DFT results

formula & space group & method & remark & result \\
\hline
tetragonal MgNi$_{2}$Ga & P4/mmm & SCAN & - & cell volume V (Z = 1) 49.27 Å³; volume per atom 12.32 Å³ \\
tetragonal Cs$_{2}$AgBiBr$_{6}$ & I4/mmm & MACE-MPA-0 (machine-learned potential) & - & cell volume V 766.1 Å³; number of atoms in the cell 20 \\
PbTiO3 & C2/m & r2SCAN+rVV10 & - & cell volume V (Z = 4) 306.4 Å³ \\
rhombohedral Ag$_{3}$BO$_{3}$ & R32 & LDA & - & cell volume V (hexagonal axes, 21 atoms) 261.1 Å³ \\
tetragonal GaAlP$_{2}$ & P$\bar{4}$m2 & PET-OMat-S (machine-learned potential) & - & cell volume V 167.0 Å³; number of formula units Z 2 \\
orthorhombic Sr$_{2}$AgAu & Amm2 & r²SCAN & - & cell volume V (Z = 2) 243.4 Å³; volume per atom 30.42 Å³ \\
In2GaPBi2 & I-4m2 & LDA & - & cell volume V 364.6 Å³; number of formula units Z 2 \\
hexagonal Ta$_{4}$CdC$_{3}$ & P6$_{3}$/mmc & r²SCAN & - & cell volume V (16 atoms) 213.4 Å³ \\
hexagonal Y$_{3}$Pt$_{2}$Ni$_{3}$ & P$\bar{6}$2m & BEEF-vdW & - & cell volume V (Z = 1) 152.2 Å³ \\
monoclinic BaSrHfS$_{4}$ & P2$_{1}$/m & PET-MAD-S 1.6 (machine-learned potential) & - & cell volume V (Z = 2) 404.1 Å³ \\
trigonal TiMo$_{3}$S$_{2}$Se$_{6}$ & P3m1 & r2SCAN+D3(BJ) & - & cell volume V 241.4 Å³; number of atoms in the cell 12 \\
orthorhombic Zr$_{3}$GeAs$_{2}$ & Immm & r²SCAN & - & cell volume V (Z = 2) 244.7 Å³; volume per atom 20.39 Å³ \\
hexagonal Hf$_{6}$BeSb$_{2}$ & P$\bar{6}$2m & GGA-PBEsol & - & cell volume V (Z = 1) 179.0 Å³ \\
cubic InN & - & PET-OMat-S (machine-learned potential) & - & cell volume V (Z = 4) 128.9 Å³ \\
KCuP & P-6m2 & r²SCAN & - & cell volume V (Z = 1) 67.62 Å³; volume per atom 22.54 Å³ \\
rock-salt LiI & - & r²SCAN & doubtful & cell volume V 214.9 Å³; number of formula units Z 4; volume per atom 26.87 Å³ \\
orthorhombic TiWRu$_{3}$Co$_{2}$Ni & I2$_{1}$2$_{1}$2$_{1}$ & BEEF-vdW & - & cell volume V 419.8 Å³; number of atoms in the cell 32 \\
monoclinic GaSi$_{2}$GeC$_{3}$N & Pm & PET-OMAD-S (machine-learned potential) & - & cell volume V 87.32 Å³; number of formula units Z 1 \\
AsTaSe4 & Cmmm & GGA-PBE & - & cell volume V (Z = 2) 305.2 Å³ \\
rhombohedral ordered Sn$_{0.9375}$Si$_{0.0625}$S$_{2}$ & R$\bar{3}$m & r2SCANh & - & cell volume V (hexagonal axes, 144 atoms) 3335 Å³ \\
GaAl2Sb2As & I-4m2 & GGA-PBE & - & cell volume V (12 atoms) 332.8 Å³; volume per atom 27.73 Å³ \\
monoclinic BaZrTi$_{2}$O$_{7}$ & C2 & HSE & - & cell volume V (22 atoms) 336.3 Å³ \\
monoclinic Ca$_{2}$W$_{3}$Si$_{4}$ & P2$_{1}$/c & r²SCAN & - & cell volume V 299.7 Å³; number of formula units Z 2 \\
monoclinic Pt$_{2}$VSi & P2$_{1}$/m & GGA-PBE & - & cell volume V (8 atoms) 119.8 Å³; volume per atom 14.97 Å³ \\